Crystal & Space group & System & Theory & Remark & Result \\
\hline
Y3Si5 on BeTe(001) & - & - & r²SCAN & - & interface energy per unit area -0.591 J/m^2 \\
BiCuOSe & P4/nmm & - & r²SCAN+rVV10 & - & formation enthalpy -0.8 eV per atom \\
film of Pt3Al on amorphous ZrO2 & - & - & r²SCAN & a learned potential made the glass; this method failed a lab check: effective work function on HfO₂ & WF_eff 4.75 eV \\
K2(AsF6)F2 & C2/m & - & r²SCAN & - & F 2p orbital occupancy per atom 5.5; centre of gravity of the occupied F 2p states with respect to the top of the valence band -2.60 eV \\
BaIr & P6_3/mmc & - & r²SCAN & - & N(EF) 0.42 per eV per atom \\
CuFeVSe4 & Imma & - & r²SCAN+rVV10 & - & volumetric mass density 5.95 g cm⁻³; energy relative to competing phases 49 meV per atom; E_coh per atom 4.08 eV per atom; N(EF) 0.36 per eV per atom \\
SnSi2O6 & Ima2 & - & PBEsol & - & volume 15 Å^3/atom \\
V3Mn4Fe & P4/mmm & - & r²SCAN & - & mean atoms-in-molecules (AIM) charge on V 0.60 e; mean atoms-in-molecules (AIM) charge on Mn -0.40 e; mean atoms-in-molecules (AIM) charge on Fe -0.21 e \\
SrPbGeO4 & P2_12_12_1 & - & r²SCAN & - & G-modulus 38.1 GPa; modulus of elasticity in tension 95.4 GPa; Poisson's ratio 0.25; volumetric mass density 6.54 g cm⁻³; bulk modulus under hydrostatic loading 63.6 GPa; universal elastic anisotropy index 0.14 \\
Ac4B4Br5 & C2/m & - & r²SCAN+rVV10 & - & Ac 6d orbital occupancy per atom 1.8; barycentre of the filled part of the Ac 6d band referenced to the Fermi energy -3.97 eV; Ac 5f orbital occupancy per atom 0.4; barycentre of the filled part of the Ac 5f band referenced to the Fermi energy -4.45 eV; B 2p orbital occupancy per atom 2.4; Br 4p orbital occupancy per atom 5.3 \\
Ti2NbIn & Fm-3m & (110) surface, 11.6 Å film & HSE06 & - & density of states N(E) averaged over approximately EF ± 0.2 eV 0.710 states/eV per atom \\
ZnAl3 & Cmmm & - & r²SCAN & - & width of the hyperbolic region 0.00 eV; average interband ε₂ between 800 and 2500 nm 74 \\